Calculated properties

MgI2·H2O in Pnma, orthorhombic by r2SCAN+rVV10 -> ⟨V_Bader⟩(Mg) 6.1 Å^3, ⟨V_Bader⟩(O) 19.5 Å^3, ⟨V_Bader⟩(H) 2.4 Å^3, ⟨V_Bader⟩(I) 48.5 Å^3
Y2CuTiS5 in Cmc21 by r2SCAN -> ⟨V_Bader⟩(Y) 14.4 Å^3, ⟨V_Bader⟩(Cu) 11.9 Å^3, ⟨V_Bader⟩(Ti) 9.9 Å^3, ⟨V_Bader⟩(S) 23.6 Å^3
Nb5WMn4 in P4/mmm, tetragonal by r2SCAN -> ⟨V_Bader⟩(Nb) 14.3 Å^3, ⟨V_Bader⟩(W) 18.5 Å^3, ⟨V_Bader⟩(Mn) 14.5 Å^3
BeAl2SiN4 in I-42m, tetragonal by r2SCAN -> ⟨V_Bader⟩(Be) 1.7 Å^3, ⟨V_Bader⟩(Al) 3.7 Å^3, ⟨V_Bader⟩(Si) 3.2 Å^3, ⟨V_Bader⟩(N) 15.7 Å^3
Sr2Pd2Ge in C2/c, monoclinic by r2SCAN -> ⟨V_Bader⟩(Sr) 19.8 Å^3, ⟨V_Bader⟩(Pd) 26.4 Å^3, ⟨V_Bader⟩(Ge) 26.6 Å^3
calcium amide in P2_1/c, monoclinic by r2SCAN -> ⟨V_Bader⟩(Ca) 12.6 Å^3, ⟨V_Bader⟩(N) 18.1 Å^3, ⟨V_Bader⟩(H) 4.6 Å^3
CaZnHf2N4 in Cmcm, orthorhombic by r2SCAN -> ⟨V_Bader⟩(Ca) 12.2 Å^3, ⟨V_Bader⟩(Zn) 9.4 Å^3, ⟨V_Bader⟩(Hf) 10.7 Å^3, ⟨V_Bader⟩(N) 14.3 Å^3
Li2YCl5 in Cmcm, orthorhombic by r2SCAN+rVV10 -> ⟨V_Bader⟩(Li) 3.8 Å^3, ⟨V_Bader⟩(Y) 14.2 Å^3, ⟨V_Bader⟩(Cl) 33.6 Å^3